Simulation summary

Compound	Space group	Case	Theory	Remark	Result
SnSrSiS<sub>4</sub>	No. 11	holes in the valence band	r²SCAN + SOC	-	thermoelectric power at 900 K and a carrier density of 1e+18 cm⁻³ 745 uV/K; thermoelectric power at 900 K and a carrier density of 1e+19 cm⁻³ 547 uV/K; thermoelectric power at 900 K and a carrier density of 1e+20 cm⁻³ 351 uV/K; thermoelectric power at 900 K and a carrier density of 1e+21 cm⁻³ 169 uV/K
SrSiP<sub>2</sub>	No. 122	mobile electrons	HSE06 + SOC	-	thermoelectric power at 900 K and a carrier density of 1e+18 cm⁻³ -752 uV/K; thermoelectric power at 900 K and a carrier density of 1e+19 cm⁻³ -554 uV/K; thermoelectric power at 900 K and a carrier density of 1e+20 cm⁻³ -357 uV/K; thermoelectric power at 900 K and a carrier density of 1e+21 cm⁻³ -168 uV/K
Y3In3TiS8	R-3m	holes	r²SCAN + SOC	The undoped crystal's own electrons and holes change the coefficient by 10 μV/K or more up to 10¹⁹ per cm³ at 300 K, up to 10¹⁹ at 600 K and up to 10²⁰ at 900 K, and the second set's often at heavier doping and lower temperature too. Those values hang on the gap, and on giving electrons and holes the same relaxation time. r2SCAN usually makes a gap too narrow. HSE06 gives these bands a gap of 0.30 eV	thermoelectric power at 900 K and a carrier density of 1e+18 cm⁻³ 72 uV/K; thermoelectric power at 900 K and a carrier density of 1e+19 cm⁻³ 78 uV/K; thermoelectric power at 900 K and a carrier density of 1e+20 cm⁻³ 102 uV/K
Ba5SeS4	Immm	holes	HSE06 + SOC	-	thermoelectric power at 900 K and a carrier density of 1e+18 cm⁻³ 754 uV/K; thermoelectric power at 900 K and a carrier density of 1e+19 cm⁻³ 556 uV/K; thermoelectric power at 900 K and a carrier density of 1e+20 cm⁻³ 359 uV/K; thermoelectric power at 900 K and a carrier density of 1e+21 cm⁻³ 172 uV/K
ZrSrSi<sub>2</sub>O<sub>7</sub>	No. 14	mobile electrons	r²SCAN + SOC	The electrons are so heavy that they may hop rather than move in bands, which the calculation assumes	thermoelectric power at 900 K and a carrier density of 1e+18 cm⁻³ -802 uV/K; thermoelectric power at 900 K and a carrier density of 1e+19 cm⁻³ -604 uV/K; thermoelectric power at 900 K and a carrier density of 1e+20 cm⁻³ -406 uV/K; thermoelectric power at 900 K and a carrier density of 1e+21 cm⁻³ -207 uV/K
half-Heusler TiCoSb	F-43m	holes	r²SCAN + SOC	The undoped crystal's own electrons and holes change the coefficient by 10 μV/K or more up to 10¹⁸ per cm³ at 900 K, and the second set's often at heavier doping and lower temperature too. Those values hang on the gap, and on giving electrons and holes the same relaxation time. HSE06 gives these bands a gap of 1.40 eV	thermoelectric power at 900 K and a carrier density of 1e+18 cm⁻³ 509 uV/K; thermoelectric power at 900 K and a carrier density of 1e+19 cm⁻³ 678 uV/K; thermoelectric power at 900 K and a carrier density of 1e+20 cm⁻³ 488 uV/K; thermoelectric power at 900 K and a carrier density of 1e+21 cm⁻³ 294 uV/K
AgInTe2	I-42d	holes	r²SCAN + SOC	The undoped crystal's own electrons and holes change the coefficient by 10 μV/K or more up to 10¹⁸ per cm³ at 600 K and up to 10¹⁹ at 900 K, and the second set's often at heavier doping and lower temperature too. Those values, of which some even have their sign reversed, hang on the gap, and on giving electrons and holes the same relaxation time. r2SCAN usually makes a gap too narrow. HSE06 gives these bands a gap of 0.79 eV	thermoelectric power at 900 K and a carrier density of 1e+18 cm⁻³ -62 uV/K; thermoelectric power at 900 K and a carrier density of 1e+19 cm⁻³ 359 uV/K; thermoelectric power at 900 K and a carrier density of 1e+20 cm⁻³ 226 uV/K; thermoelectric power at 900 K and a carrier density of 1e+21 cm⁻³ 90 uV/K
CuAu-ordered copper aluminum diselenide	No. 115	holes in the valence band	r²SCAN + SOC	-	thermoelectric power at 900 K and a carrier density of 1e+18 cm⁻³ 716 uV/K; thermoelectric power at 900 K and a carrier density of 1e+19 cm⁻³ 519 uV/K; thermoelectric power at 900 K and a carrier density of 1e+20 cm⁻³ 325 uV/K; thermoelectric power at 900 K and a carrier density of 1e+21 cm⁻³ 158 uV/K
Pb<sub>2</sub>O<sub>5</sub>Se	No. 12	mobile electrons	HSE06 + SOC	-	thermoelectric power at 900 K and a carrier density of 1e+18 cm⁻³ -613 uV/K; thermoelectric power at 900 K and a carrier density of 1e+19 cm⁻³ -415 uV/K; thermoelectric power at 900 K and a carrier density of 1e+20 cm⁻³ -223 uV/K; thermoelectric power at 900 K and a carrier density of 1e+21 cm⁻³ -73 uV/K
Mg4ZnO5	C2/m	electrons	HSE06 + SOC	-	thermoelectric power at 900 K and a carrier density of 1e+18 cm⁻³ -500 uV/K; thermoelectric power at 900 K and a carrier density of 1e+19 cm⁻³ -304 uV/K; thermoelectric power at 900 K and a carrier density of 1e+20 cm⁻³ -129 uV/K
Ca3(BO3)2	R-3c	electrons	r²SCAN + SOC	-	thermoelectric power at 900 K and a carrier density of 1e+18 cm⁻³ -562 uV/K; thermoelectric power at 900 K and a carrier density of 1e+19 cm⁻³ -365 uV/K; thermoelectric power at 900 K and a carrier density of 1e+20 cm⁻³ -180 uV/K; thermoelectric power at 900 K and a carrier density of 1e+21 cm⁻³ -66 uV/K
CsHSeO<sub>4</sub> (cesium hydrogen selenate)	No. 14	holes in the valence band	r²SCAN + SOC	The holes are so heavy that they may hop rather than move in bands, which the calculation assumes	thermoelectric power at 900 K and a carrier density of 1e+18 cm⁻³ 856 uV/K; thermoelectric power at 900 K and a carrier density of 1e+19 cm⁻³ 657 uV/K; thermoelectric power at 900 K and a carrier density of 1e+20 cm⁻³ 459 uV/K; thermoelectric power at 900 K and a carrier density of 1e+21 cm⁻³ 259 uV/K
Pd<sub>2</sub>Ni<sub>2</sub>Ti<sub>2</sub>ZrAs<sub>4</sub>	No. 6	mobile electrons	r²SCAN + SOC	The undoped crystal's own electrons and holes change the coefficient by 10 μV/K or more up to 10²¹ per cm³ at 300 K, up to 10²¹ at 600 K and up to 10²¹ at 900 K, and the second set's often at heavier doping and lower temperature too. Those values hang on the overlap, and on giving electrons and holes the same relaxation time. r2SCAN can close a real gap	thermoelectric power at 900 K and a carrier density of 1e+18 cm⁻³ -1 uV/K; thermoelectric power at 900 K and a carrier density of 1e+19 cm⁻³ -1 uV/K; thermoelectric power at 900 K and a carrier density of 1e+20 cm⁻³ -5 uV/K; thermoelectric power at 900 K and a carrier density of 1e+21 cm⁻³ -35 uV/K
BaAg2SnSe2S2	C2	holes	r²SCAN + SOC	The undoped crystal's own electrons and holes change the coefficient by 10 μV/K or more up to 10¹⁸ per cm³ at 900 K, and the second set's often at heavier doping and lower temperature too. Those values hang on the gap, and on giving electrons and holes the same relaxation time. r2SCAN usually makes a gap too narrow. HSE06 gives these bands a gap of 1.10 eV	thermoelectric power at 900 K and a carrier density of 1e+18 cm⁻³ 221 uV/K; thermoelectric power at 900 K and a carrier density of 1e+19 cm⁻³ 333 uV/K; thermoelectric power at 900 K and a carrier density of 1e+20 cm⁻³ 160 uV/K
SrSi<sub>7</sub>P<sub>10</sub>	No. 1	mobile electrons	r²SCAN + SOC	The undoped crystal's own electrons and holes change the coefficient by 10 μV/K or more up to 10¹⁸ per cm³ at 900 K, and the second set's often at heavier doping and lower temperature too. Those values hang on the gap, and on giving electrons and holes the same relaxation time. r2SCAN usually makes a gap too narrow. HSE06 gives these bands a gap of 1.36 eV	thermoelectric power at 900 K and a carrier density of 1e+18 cm⁻³ -591 uV/K; thermoelectric power at 900 K and a carrier density of 1e+19 cm⁻³ -437 uV/K; thermoelectric power at 900 K and a carrier density of 1e+20 cm⁻³ -252 uV/K; thermoelectric power at 900 K and a carrier density of 1e+21 cm⁻³ -102 uV/K
AlSiP<sub>3</sub>	No. 62	mobile electrons	r²SCAN + SOC	The undoped crystal's own electrons and holes change the coefficient by 10 μV/K or more up to 10¹⁸ per cm³ at 600 K and up to 10¹⁹ at 900 K, and the second set's often at heavier doping and lower temperature too. Those values hang on the gap, and on giving electrons and holes the same relaxation time. r2SCAN usually makes a gap too narrow. HSE06 gives these bands a gap of 0.87 eV	thermoelectric power at 900 K and a carrier density of 1e+18 cm⁻³ -112 uV/K; thermoelectric power at 900 K and a carrier density of 1e+19 cm⁻³ -299 uV/K; thermoelectric power at 900 K and a carrier density of 1e+20 cm⁻³ -173 uV/K